With DFT-LDA, we obtain for CoCu$_{4}$Al$_{7}$ (Cmm2, No. 35) a cell volume (24 atoms) of 321.7 Å³.